orthorhombic InSc2N3 [Immm] was studied in MACE-MPA-0 (machine-learned potential), where its unit cell volume (Z = 2) equals 142.7 Å³ and its volume per atom equals 11.89 Å³.